{"compound": "Hf1 Mo1 N1", "space_group": "P4/nmm", "system": "(0 0 1) slab", "method": "r²SCAN", "surface energy [J/m²]": 1.57}
{"compound": "Ta3WSi4As4", "space_group": "P4mm", "method": "LDA", "volume [Å³ per atom]": 15.3}